First-principles data

At the r²SCAN level, Al2InP3 in Cc, monoclinic shows a total (electronic + ionic) dielectric constant of 10.5.

At the r²SCAN+rVV10 level, IrRuTe6 in P-1, triclinic shows a lightness (L*) of 76, a redness (a*) of -1, a b* (CIELAB color) of -5 and a C* value in CIELAB color space of 5.

According to r²SCAN+rVV10, GeILa in P-3m1, trigonal has a layer strain upon isolation from the bulk of 0.0 %, a layer-to-layer distance in the crystal of 11.65 Å and a closest atomic contact between neighboring layers of 4.21 Å.

At the r²SCAN level, the (010) surface plane of CuInY4 in P21/m, monoclinic (3.5 Å thick film) shows a surface electron affinity χ of 2.74 eV.

At the r²SCAN level, Rb2Cd(SeO3)2 in R-3m shows a total (electronic + ionic) dielectric constant of 7.7.

According to PET-OMat-S (machine-learned potential), CGaMn2 MAX phase in P63/mmc, hexagonal has an E_form of -0.20 eV atom⁻¹.

According to r²SCAN, AcGeO6Ru in P-31c, trigonal has a total magnetic moment per atom of 0.00 μB/atom.

At the r²SCAN level, CaCrP2Ru in I-4m2, tetragonal shows a resistivity × MFP, worst axis of 22.4 ×10⁻¹⁶ Ω m² and a degree of spin polarization of the current of 33 %.

At the PBEsol level, HfMo4O16Zr in Pm, monoclinic shows an E_form of -2.43 eV atom⁻¹.

According to r²SCAN, the (11-20) surface plane of As2In5P3 in R-3m, rhombohedral (7.8 Å thick film) has a surface energy per unit area of 0.61 J/m2.

According to HSE06, Ba3Bi2Sn2 in C2/m, monoclinic has a computed band-gap energy (incl. SOC) of 0.00 eV.

At the r²SCAN level, Cu4Ge3SnSr2 in P-4m2, tetragonal shows a wavelength of the dip in R(λ) of 460 nm and a dip reflectivity R_dip of 28 %.

According to r²SCAN+rVV10, Si2CN4(100) covered by NbO2(101) has a work of interfacial separation of 1.46 J/m2, a shortest film–substrate distance of 1.66 Å and an interface dipole Δ of -1.88 eV.

According to r²SCAN, GeHf9Mo4 in P63/mmc, hexagonal has an orbital-resolved DOS at EF for Hf 5d (eV⁻¹ per Hf atom) of 0.52, an orbital-resolved DOS at EF for Mo 4d (eV⁻¹ per Mo atom) of 0.52, an orbital-resolved DOS at EF for Ge 4s (eV⁻¹ per Ge atom) of 0.016 and an orbital-resolved DOS at EF for Ge 4p (eV⁻¹ per Ge atom) of 0.20.

At the LDA level, a zinc dopant on a nickel site in BiF6Ni in R-3, rhombohedral (1 out of 4) (remark: doubtful: it includes the strain energy of another functional's geometry) shows a substitutional energy of -2.24 eV.

According to r²SCAN, AgLiP2 in Cc, monoclinic has a VB1–VB2 splitting of 0.63 eV.

At the r²SCAN level, Zn2MnO3 in Cc shows a T_ord (mean field) of 325 K, a Weiss temperature of -300 K, a magnon energy bandwidth of 35 meV, a spin-wave velocity along the fastest direction of 14 km s⁻¹ and a smallest spin wave velocity of 1.3 km s⁻¹.

At the LDA level, Pb4Cd2Se5Te in P-3m1 (remark: doubtful: the gap is so narrow that the bands may be inverted) shows a harmonic average of the effective mass of holes over crystal directions of 0.194 m_0.

At the r²SCAN level, BeTe2Zn in Cm, monoclinic shows a powder SHG coefficient of 20.9 pm/V, a maximum SHG coefficient d for parallel pump and harmonic polarizations of 30.4 pm/V and a Miller coefficient of 0.081 pm/V.

According to r²SCAN, Ag3La2Ni2 in C2/m, monoclinic has a lightness (L*) of 80, a redness (a*) of 0.00, a b* (CIELAB color) of 0.00 and a C* value in CIELAB color space of 0.00.

At the r²SCAN level, Cu5LaMg7 in Imm2, orthorhombic shows an E_form of -0.08 eV atom⁻¹.

According to HSE06, Pb8S5Se3 in P2/m, monoclinic has a median optical transition energy of 3.357 eV.

According to HSE06+BSE, BrCs3F2 in P-3m1, trigonal (-1.5% (10-10) biaxial strain) has an Eb^exc of the direct-exciton ground state of 0.810 eV, a lowest bright exciton energy of 4.665 eV and a refractive index at 589 nm including excitonic effects of 1.709.

According to r²SCAN with HSE06's shift, non-crystalline Sn0.37Ga0.35In0.28Ox (remark: a learned potential made the glass) has a refractive index n at λ = 633 nm of 2.052.

At the r²SCAN+rVV10 level, C18H14N8 in P-1, triclinic shows a mean Bader charge on carbon atoms of 0.28 e, a mean Bader charge on hydrogen atoms of 0.11 e and a mean Bader charge on nitrogen atoms of -0.84 e.

According to r²SCAN, B2Ge2O8Sr in Pnma, orthorhombic has a computed smallest valence-to-conduction band separation at the same k-point of 4.69 eV.

At the r²SCAN level, Yb6TeO12 in R-3 shows a distance to the convex hull of 0.0 meV/atom, an atomization energy per atom of 5.63 eV atom⁻¹, a crystal density of 9.17 g/cc and a formation energy with SOC of -3.107 eV atom⁻¹.

At the r²SCAN level, Fe3GeMo2 in R-3m, rhombohedral shows a principal EFG component Vzz at the Ge site of -5.26 ×10²¹ V/m², a Ge quadrupolar asymmetry parameter ηQ of 0.00, a modulus of the germanium nuclear quadrupole coupling e²Qq/h of 24.9 MHz and a highest-frequency Ge NQR line of 4.16 MHz.

At the r²SCAN level, Rh2TcTi3 in P-3m1, trigonal shows an E_form of -0.80 eV atom⁻¹.

At the r²SCAN+rVV10 level, the (010) surface of Sc3Sb2Se in Immm shows a WF of 3.59 eV.

At the r²SCAN level, La5YGe4 in I4/mcm (remark: the magnetic order is undecided) shows a largest site-resolved magnetic moment of 0.10 μB, a spontaneous magnetization of 0.05 T, an absolute DOS spin polarization at EF of 11 % and a ferromagnetic stabilization energy relative to the lowest competing magnetic order of 2 meV per magnetic atom.

According to G0W0 with spin-orbit coupling, AlBiO3 in Pcca, orthorhombic has a computed band gap of 3.85 eV.